Simulation summary

Q: What does r²SCAN+rVV10 give for CuInCrTe₃ in P2₁/m?
A: The distance between nearest copper atoms is 2.58 Å, the minimum Cu–Te interatomic distance is 2.60 Å, the minimum Cr–Te interatomic distance is 2.74 Å and the minimum In–Te interatomic distance is 3.17 Å.

Task: estimate the DFT (r2SCAN) result for Sc3Zr3RuBi2 in P-62m.
Answer: minimum Zr–Ru interatomic distance 2.69 Å, minimum Sc–Bi interatomic distance 3.10 Å and minimum Zr–Bi interatomic distance 3.10 Å